First-principles data

Task: estimate the r2SCAN+rVV10 result for AlGaMgTe$_4$ [I$\bar{4}$].
Answer: bulk/shear modulus ratio 1.87, longitudinal wave speed c$_L$ 3.42 km s⁻¹, transverse acoustic velocity 1.91 km s⁻¹, average sound velocity 2.12 km s⁻¹, Debye temperature 199 K and lower limit of lattice thermal conductivity 0.40 W/m-K

Task: estimate the r2SCAN+U result for CuMg$_6$MnO$_8$ [P4/mmm] (remark: metallic, and in good metals electrons carry most of the heat).
Answer: bulk/shear modulus ratio 1.69, longitudinal wave speed c$_L$ 8.42 km s⁻¹, transverse acoustic velocity 4.84 km s⁻¹, average sound velocity 5.37 km s⁻¹, Debye temperature 755 K and lower limit of lattice thermal conductivity 2.2 W/m-K

Task: estimate the r2SCAN result for La2MgPd3Si4 [P-4m2] (remark: metallic, and in good metals electrons carry most of the heat).
Answer: bulk/shear modulus ratio 2.01, longitudinal wave speed c$_L$ 5.38 km s⁻¹, transverse acoustic velocity 2.94 km s⁻¹, average sound velocity 3.28 km s⁻¹, Debye temperature 366 K and lower limit of lattice thermal conductivity 0.88 W/m-K

Task: estimate the r2SCAN result for Mo$_3$Si$_2$V$_3$ [Pmm2] (remark: metallic, and in good metals electrons carry most of the heat).
Answer: bulk/shear modulus ratio 1.72, longitudinal wave speed c$_L$ 7.49 km s⁻¹, transverse acoustic velocity 4.29 km s⁻¹, average sound velocity 4.76 km s⁻¹, Debye temperature 593 K and lower limit of lattice thermal conductivity 1.6 W/m-K

Q: What does r2SCAN give for Sc$_5$Y [P$\bar{6}$2m] (remark: metallic, and in good metals electrons carry most of the heat)?
A: The bulk/shear modulus ratio is 1.58, the longitudinal wave speed c$_L$ is 5.47 km s⁻¹, the transverse acoustic velocity is 3.20 km s⁻¹, the average sound velocity is 3.55 km s⁻¹, the Debye temperature is 355 K and the lower limit of lattice thermal conductivity is 0.75 W/m-K.

Task: estimate the r2SCAN result for Pt$_3$Si$_2$Sr [P6/mmm] (remark: metallic, and in good metals electrons carry most of the heat).
Answer: bulk/shear modulus ratio 3.74, longitudinal wave speed c$_L$ 4.23 km s⁻¹, transverse acoustic velocity 1.88 km s⁻¹, average sound velocity 2.12 km s⁻¹, Debye temperature 242 K and lower limit of lattice thermal conductivity 0.66 W/m-K

Q: What does r2SCAN+rVV10 give for AgAt [F$\bar{4}$3m]?
A: The bulk/shear modulus ratio is 8.29, the longitudinal wave speed c$_L$ is 2.23 km s⁻¹, the transverse acoustic velocity is 0.72 km s⁻¹, the average sound velocity is 0.82 km s⁻¹, the Debye temperature is 73 K and the lower limit of lattice thermal conductivity is 0.18 W/m-K.

Task: estimate the r2SCAN result for AsHfPd$_5$ [P4/mmm] (remark: metallic, and in good metals electrons carry most of the heat).
Answer: bulk/shear modulus ratio 3.25, longitudinal wave speed c$_L$ 4.56 km s⁻¹, transverse acoustic velocity 2.13 km s⁻¹, average sound velocity 2.40 km s⁻¹, Debye temperature 282 K and lower limit of lattice thermal conductivity 0.77 W/m-K

Q: What does r2SCAN give for RbNd2CuS4 [Cmcm, #63]?
A: The bulk/shear modulus ratio is 1.76, the longitudinal wave speed c$_L$ is 4.48 km s⁻¹, the transverse acoustic velocity is 2.55 km s⁻¹, the average sound velocity is 2.83 km s⁻¹, the Debye temperature is 287 K and the lower limit of lattice thermal conductivity is 0.62 W/m-K.

Q: What does r2SCAN+U give for SrMoSbO6 [P-31c]?
A: The bulk/shear modulus ratio is 2.39, the longitudinal wave speed c$_L$ is 5.44 km s⁻¹, the transverse acoustic velocity is 2.82 km s⁻¹, the average sound velocity is 3.16 km s⁻¹, the Debye temperature is 386 K and the lower limit of lattice thermal conductivity is 1.0 W/m-K.

Q: What does r2SCAN give for BiCaO$_6$Sb [P$\bar{3}$1c]?
A: The bulk/shear modulus ratio is 1.99, the longitudinal wave speed c$_L$ is 5.21 km s⁻¹, the transverse acoustic velocity is 2.85 km s⁻¹, the average sound velocity is 3.18 km s⁻¹, the Debye temperature is 393 K and the lower limit of lattice thermal conductivity is 1.0 W/m-K.

Q: What does r2SCAN give for Mg$_2$Y$_3$ [P4/mmm] (remark: metallic, and in good metals electrons carry most of the heat)?
A: The bulk/shear modulus ratio is 1.79, the longitudinal wave speed c$_L$ is 4.54 km s⁻¹, the transverse acoustic velocity is 2.57 km s⁻¹, the average sound velocity is 2.86 km s⁻¹, the Debye temperature is 277 K and the lower limit of lattice thermal conductivity is 0.57 W/m-K.

Task: estimate the r2SCAN result for Ga$_3$RhTi$_2$ [P6$_3$/mmc] (remark: metallic, and in good metals electrons carry most of the heat).
Answer: bulk/shear modulus ratio 2.21, longitudinal wave speed c$_L$ 5.43 km s⁻¹, transverse acoustic velocity 2.88 km s⁻¹, average sound velocity 3.22 km s⁻¹, Debye temperature 386 K and lower limit of lattice thermal conductivity 1.0 W/m-K

Q: What does r2SCAN give for AlPd$_4$ [P2$_1$3] (remark: metallic, and in good metals electrons carry most of the heat)?
A: The bulk/shear modulus ratio is 3.94, the longitudinal wave speed c$_L$ is 4.81 km s⁻¹, the transverse acoustic velocity is 2.09 km s⁻¹, the average sound velocity is 2.36 km s⁻¹, the Debye temperature is 287 K and the lower limit of lattice thermal conductivity is 0.83 W/m-K.

Q: What does r2SCAN give for C-type O$_7$Si$_2$Tm$_2$?
A: The bulk/shear modulus ratio is 2.30, the longitudinal wave speed c$_L$ is 6.45 km s⁻¹, the transverse acoustic velocity is 3.39 km s⁻¹, the average sound velocity is 3.79 km s⁻¹, the Debye temperature is 485 K and the lower limit of lattice thermal conductivity is 1.4 W/m-K.

Q: What does r2SCAN give for Mg$_2$N$_2$Zn [C2/m]?
A: The bulk/shear modulus ratio is 2.22, the longitudinal wave speed c$_L$ is 6.74 km s⁻¹, the transverse acoustic velocity is 3.58 km s⁻¹, the average sound velocity is 4.00 km s⁻¹, the Debye temperature is 503 K and the lower limit of lattice thermal conductivity is 1.4 W/m-K.

Q: What does r2SCAN give for CuO$_8$W$_2$Y [P$\bar{1}$]?
A: The bulk/shear modulus ratio is 1.98, the longitudinal wave speed c$_L$ is 4.84 km s⁻¹, the transverse acoustic velocity is 2.66 km s⁻¹, the average sound velocity is 2.97 km s⁻¹, the Debye temperature is 377 K and the lower limit of lattice thermal conductivity is 1.0 W/m-K.

Task: estimate the r2SCAN result for AuLa$_2$Ru [Amm2] (remark: metallic, and in good metals electrons carry most of the heat).
Answer: bulk/shear modulus ratio 3.06, longitudinal wave speed c$_L$ 3.18 km s⁻¹, transverse acoustic velocity 1.52 km s⁻¹, average sound velocity 1.71 km s⁻¹, Debye temperature 172 K and lower limit of lattice thermal conductivity 0.40 W/m-K

Task: estimate the r2SCAN result for Ta3RhIr2 [P4/mmm] (remark: metallic, and in good metals electrons carry most of the heat).
Answer: bulk/shear modulus ratio 2.67, longitudinal wave speed c$_L$ 4.83 km s⁻¹, transverse acoustic velocity 2.42 km s⁻¹, average sound velocity 2.71 km s⁻¹, Debye temperature 322 K and lower limit of lattice thermal conductivity 0.86 W/m-K

Q: What does r2SCAN give for Y5RuRh4 [P4/mmm] (remark: metallic, and in good metals electrons carry most of the heat)?
A: The bulk/shear modulus ratio is 2.73, the longitudinal wave speed c$_L$ is 4.68 km s⁻¹, the transverse acoustic velocity is 2.32 km s⁻¹, the average sound velocity is 2.60 km s⁻¹, the Debye temperature is 286 K and the lower limit of lattice thermal conductivity is 0.71 W/m-K.

Task: estimate the r2SCAN result for Ag2Cr3SbS8 [R-3m].
Answer: bulk/shear modulus ratio 2.57, longitudinal wave speed c$_L$ 5.28 km s⁻¹, transverse acoustic velocity 2.67 km s⁻¹, average sound velocity 3.00 km s⁻¹, Debye temperature 331 K and lower limit of lattice thermal conductivity 0.81 W/m-K

Q: What does r2SCAN give for La3Ag2N [Cmmm] (remark: metallic, and in good metals electrons carry most of the heat)?
A: The bulk/shear modulus ratio is 2.52, the longitudinal wave speed c$_L$ is 3.78 km s⁻¹, the transverse acoustic velocity is 1.93 km s⁻¹, the average sound velocity is 2.16 km s⁻¹, the Debye temperature is 222 K and the lower limit of lattice thermal conductivity is 0.50 W/m-K.

Q: What does r2SCAN give for B$_3$MoTa [Cmcm] (remark: metallic, and in good metals electrons carry most of the heat)?
A: The bulk/shear modulus ratio is 1.45, the longitudinal wave speed c$_L$ is 7.55 km s⁻¹, the transverse acoustic velocity is 4.52 km s⁻¹, the average sound velocity is 5.00 km s⁻¹, the Debye temperature is 701 K and the lower limit of lattice thermal conductivity is 2.0 W/m-K.

Task: estimate the r2SCAN result for Hf2GaGe [P21/m] (remark: metallic, and in good metals electrons carry most of the heat).
Answer: bulk/shear modulus ratio 1.70, longitudinal wave speed c$_L$ 4.66 km s⁻¹, transverse acoustic velocity 2.67 km s⁻¹, average sound velocity 2.97 km s⁻¹, Debye temperature 336 K and lower limit of lattice thermal conductivity 0.80 W/m-K